Simulation summary

Calculations on 2-MnP4 (10-1) [P-1, no. 2] (outermost layer P, subsurface P and Mn) with DFT-r2SCAN yield a work function Φ of 5.29 eV.